Q: What does r2SCAN give for Cs3Rb4GdO5 in P1?
A: The energy of formation is -1.62 eV per atom.

Q: What does PBE give for Y3GaGe2 in Cmcm?
A: The energy of formation is -0.83 eV per atom.

Task: estimate the r2SCAN result for Ti2FeRhSb2 in R3m.
Answer: energy of formation -0.64 eV per atom

Q: What does PBEsol give for HfVN2 in P4/mmm (spins ferromagnetic)?
A: The energy of formation is -1.51 eV per atom.

Q: What does r²SCAN+rVV10 give for Na2AuBi in P63/mmc?
A: The energy of formation is -0.34 eV per atom.

Q: What does r2SCAN give for CsGaO2 in C2/c?
A: The energy of formation is -1.91 eV per atom.

Q: What does PBE give for SiNH in P213?
A: The energy of formation is -0.50 eV per atom.

Task: estimate the r²SCAN+rVV10 result for PbAlF5 in P4/nmm.
Answer: energy of formation -3.24 eV per atom

Task: estimate the r²SCAN+rVV10 result for RuSb2Te in P-1.
Answer: energy of formation -0.31 eV per atom

Task: estimate the r2SCAN result for EuCoO3 in Pnma.
Answer: energy of formation -2.25 eV per atom

Q: What does PBE give for ordered InP0.5As0.5 in P3m1 (P3m1 configuration, 33% heteroatomic pairs) (remark: doubtful: it includes the strain energy of another functional's geometry)?
A: The energy of formation is -0.21 eV per atom.

Task: estimate the PBEsol result for In2NP in P-4m2.
Answer: energy of formation 0.03 eV per atom

Q: What does PBEsol give for LaB2O4Cl in C2?
A: The energy of formation is -2.77 eV per atom.

Task: estimate the vdW-DF3-opt2 result for K2NaBP2 in Ibam.
Answer: energy of formation -0.26 eV per atom

Q: What does HSE06 give for CuZn2GaTe4 in P-42m?
A: The energy of formation is -0.52 eV per atom.

Task: estimate the MACE-MPA-0 (machine-learned potential) result for PdAuBi8 in C222.
Answer: energy of formation -0.07 eV per atom

Q: What does r²SCAN+rVV10 give for LiAlCl4 in Pc?
A: The energy of formation is -1.95 eV per atom.

Task: estimate the r²SCAN+rVV10 result for TlBeF5 in I-4.
Answer: energy of formation -2.64 eV per atom

Q: What does PBE give for Al3NP2 in Imm2 (remark: doubtful: it includes the strain energy of another functional's geometry)?
A: The energy of formation is -0.74 eV per atom.

Task: estimate the r²SCAN+U result for MnFeO3 in P-1.
Answer: energy of formation -1.84 eV per atom

Task: estimate the vdW-DF3-opt2 result for Zr4AsSBr4 in P-3m1.
Answer: energy of formation -1.35 eV per atom

Q: What does r2SCAN give for Nb2MoN3 in P-6m2?
A: The energy of formation is -1.01 eV per atom.

Q: What does r2SCAN give for RbBr2F in Pmc21?
A: The energy of formation is -1.45 eV per atom.

Task: estimate the r2SCAN result for LiBiPt2O4 in P4/nmm.
Answer: energy of formation -1.14 eV per atom